With r2SCAN+rVV10, we obtain for HgSnCl2 (P-3m1) a formation energy of -0.50 eV per atom.

Calculations on TbSc4S5 (I4/m) with the free ion's multiplets yield a free f ion's effective moment at 300 K of 9.7 μB.

Calculations on AgPdMoCl6 (C2/m) (gap: HSE06, wavelength: 589, thickness: 500) with an independent-particle absorption spectrum (r2SCAN+U+rVV10, shifted to HSE06's gap) yield a calculated height of the onset of absorption above the band gap of 0.33 eV, a refractive index at 589 nm of 2.82 and a birefringence at 589 nm of 0.497.

With r2SCAN, we obtain for Pd2CuCd (P4/mmm) a calculated band gap of 0.00 eV.

Calculations on ordered Sn0.5Si0.5O2 (Cmmm) with GW (G0W0@LDA) yield a calculated band gap of 4.28 eV.

Calculations on matlockite-type BaFBr (P4/nmm) with GLLB-SC yield a mean electron effective mass of 0.51 electron masses.

With PBE, we obtain for rutile (TiO2) a mean electronic relative permittivity of 7.925 and a long-wavelength refractive index (mean over directions) of 2.815. In experiments on it, the electronic permittivity is 7 (rutile) and the refractive index is 2.616 (rutile, at 589 nm, lower of two principal indices).

With PBEsol, we obtain for ZrSiC2 (P3m1) (under uniaxial strain of +1.2% in the [11-20] direction) (remark: doubtful) a mean electron effective mass of 0.26 electron masses.

With HSE06, we obtain for Cu2SiSe3 (Cmc21) a formation energy of -0.42 eV per atom.

Calculations on MgZr2Br6 (P-3m1) with r2SCAN+rVV10 yield a density of 5.02 g/cm³, an energy above competing phases of 22 meV/atom and a cohesive energy of 4.08 eV/atom.

Calculations on GeSiC2 (R3m) (+1.6% biaxial strain in the (0001) plane) with PBE yield a hole mass (harmonic mean over directions) of 0.364 m_e, an energy relative to the unstrained cell of 8.417 meV/atom and a mean in-plane stress, positive in tension of 6.924 GPa.

With rev-vdW-DF2, we obtain for LaHCl2 (P63/mmc) a calculated band gap of a free layer of 4.08 eV.

Calculations on LaAu3In4 (P4/nmm) with r2SCAN yield a formation energy of -0.55 eV per atom.

With Boltzmann equation in PET-MAD, on a structure that the potential relaxed and DFT didn't, we obtain for LaNbO4 (I41/amd) (temperature: 300) a share of the lattice thermal conductivity that is tunnelling between modes at 300 K by the Boltzmann equation in a learned potential of 6 %, a share of the heat-carrying phonons' scattering that is by four-phonon collisions at 300 K by the Boltzmann equation in a learned potential of 12 % and a free path beyond which half of the heat is carried at 300 K by the Boltzmann equation in a learned potential of 20.3 nm.

With at 0 K, r2SCAN, we obtain for Tl2HgI4 (I-42m) a largest clamped Pockels coefficient r of 13.89 pm/V, a largest clamped n³r of 173.1 pm/V and a largest clamped n³r over the permittivity along the field of 5.94 pm/V.

Calculations on a neutral Al vacancy defect in cubic AlF3 (32-atom supercell) with LDA yield a net spin moment of the cell of 3 μB and a largest spin moment on one atom of 0.314 μB.

Calculations on LiCdPS4 (I-4) (in the unit cell of LiZnPS4) with PBE0 yield a calculated smallest direct gap of 4.902 eV.

With r2SCAN+rVV10 with independent particles and G0W0's gap, we obtain for zinc-blende GaSb (F-43m) an electronic permittivity by independent particles of 13.52, a spread of the onset of absorption between polarisations of 0.00 eV, a limiting solar efficiency of a film 500 nm thick of 27.5 % and an absorption coefficient at 1064 nm of 1.61 per μm. Experiment gives GaSb (F-43m) an electronic permittivity of 14.4 (optical dielectric constant).

Calculations on Cs2MnGeCl6 (Amm2) with r2SCAN+rVV10 yield a largest atomic moment of 4.38 μB, a magnetisation of 0.00 T and a lead of parallel spins over the best other order of -36 meV per magnetic atom.

Calculations on CaSn (Cmcm) with r2SCAN yield a least plasma energy over polarisations of 2.29 eV, a share of sunlight that a flat surface absorbs of 59 %, a plasmonic quality −ε1/ε2 at 250 nm of 0.32, a reflectance at 250 nm of 43 % and a transmittance of daylight through a film 10 nm thick of 23 %.

Calculations on ScTaCrB6 (Pmma) with PBE yield a largest atomic moment of 1.02 μB, a magnetisation of 0.00 T, a size of the spin polarisation at Fermi level of 0.0 % and a lead of parallel spins over the best other order of -17 meV per magnetic atom.

With r2SCAN+rVV10, we obtain for Ag2HgSnSe4 (Pc) a formation energy of -0.27 eV per atom.

Calculations on Sr2SnTe3 (Pmn21) with r2SCAN+rVV10 yield a density of 5.25 g/cm³, an energy above competing phases of 24 meV/atom and a cohesive energy of 3.91 eV/atom.

Calculations on L12 Pt3Cd with PBEsol yield a density of states within about 0.4 eV of the Fermi level of 0.808 states/eV per atom.